First-principles data

formula & space group & method & states at the Fermi level [per eV per atom] \\
\hline
CaGdPd$_{4}$In$_{2}$ & P-6m2 & r2SCAN meta-GGA & 0.50 \\